Computed values

Task: estimate the r2SCAN+rVV10 result for the erbium iodide Er₄I₅ (#12).
Answer: energy above hull 62 meV/atom, states at Fermi level 0.29 per eV per atom, unenhanced Sommerfeld coefficient 6.12 mJ/(mol K²), density 7.28 g/cm³, net moment without 4f moments 0.00 μB per formula unit and formation energy with spin-orbit coupling -1.110 eV/atom

Q: What does r2SCAN+rVV10 give for the mercury sulfide HgS (#136)?
A: The energy above hull is 83 meV/atom, the cohesive energy is 2.07 eV/atom, the states at Fermi level is 0.002 per eV per atom, the unenhanced Sommerfeld coefficient is 0.010 mJ/(mol K²), the density is 7.20 g/cm³ and the formation energy with spin-orbit coupling is -0.170 eV/atom.
As measured, HgS (cinnabar, P3121) has a density of 8.18 g/cm³ (typical value for natural mineral). As measured, HgS (phase not stated) has a cohesive energy of 95 kcal/mol. As measured, HgS (α (cinnabar), P3121) has a formation enthalpy of -58.2 kJ/mol (298 K).

Task: estimate the r2SCAN+rVV10 result for Ac₄Si₂Cl₃ (#164).
Answer: energy above hull 27 meV/atom, cohesive energy 4.88 eV/atom, states at Fermi level 0.26 per eV per atom, unenhanced Sommerfeld coefficient 5.58 mJ/(mol K²), density 6.07 g/cm³ and formation energy with spin-orbit coupling -1.654 eV/atom

Task: estimate the r2SCAN meta-GGA result for Ba3CaRe2O9 (P-3m1).
Answer: energy above hull 9 meV/atom, cohesive energy 5.89 eV/atom, states at Fermi level 0.17 per eV per atom, unenhanced Sommerfeld coefficient 5.9 mJ/(mol K²), density 7.61 g/cm³ and formation energy with spin-orbit coupling -2.624 eV/atom

Q: What does r2SCAN meta-GGA give for the lithium rhodium silicide LiRh₂Si (#225)?
A: The energy above hull is 0.0 meV/atom, the cohesive energy is 5.16 eV/atom, the states at Fermi level is 0.23 per eV per atom, the unenhanced Sommerfeld coefficient is 2.16 mJ/(mol K²) and the density is 8.45 g/cm³.

Q: What does r2SCAN meta-GGA give for Y₂NiPt₃In₂ intermetallic (#156)?
A: The energy above hull is 47 meV/atom, the cohesive energy is 5.25 eV/atom, the states at Fermi level is 0.60 per eV per atom, the unenhanced Sommerfeld coefficient is 11.28 mJ/(mol K²), the density is 11.13 g/cm³ and the formation energy with spin-orbit coupling is -0.889 eV/atom.

Q: What does r2SCAN meta-GGA give for Y2Ir3CuAl4 (P-4m2)?
A: The energy above hull is 70 meV/atom, the cohesive energy is 5.62 eV/atom, the states at Fermi level is 0.57 per eV per atom, the unenhanced Sommerfeld coefficient is 13.5 mJ/(mol K²), the density is 8.72 g/cm³ and the formation energy with spin-orbit coupling is -0.823 eV/atom.

Q: What does r2SCAN meta-GGA give for Sc3Ni2Ag (P4/mmm)?
A: The energy above hull is 0.0 meV/atom, the cohesive energy is 4.44 eV/atom, the states at Fermi level is 0.67 per eV per atom, the unenhanced Sommerfeld coefficient is 9.54 mJ/(mol K²) and the density is 5.86 g/cm³.